r2SCAN with HSE06 band edges run on hexagonal BaGeSi3O9 (#188), antimony dopant on a germanium site (Sb_Ge), in the growth that favours it most finished: formation energy with Fermi level in mid gap = -0.05 eV
DFT (r2SCAN) run on Cu2Mg0.25Mn0.75SiSe4 (#31), randomly mixed alloy finished: mixing energy = 0.1 meV/atom, interaction parameter = 0.006 eV per shared site, net spin moment = 0.00 μB/atom, density = 4.95 g/cm³, volume above Vegard's law = -0.1 %
DFT (r2SCAN) run on gamma-Mg2GeO4, Ge 3d XPS peak, reference: germanium, in space group 227 finished: binding energy from the valence band top = 28.81 eV, binding energy shift = -0.55 eV, initial state part of the shift = -1.97 eV, screening part of the shift = 1.42 eV
r2SCAN+rVV10 run on monoclinic BiMnSe2Br (#12) finished: distance to the next valence band of its spin = 0.15 eV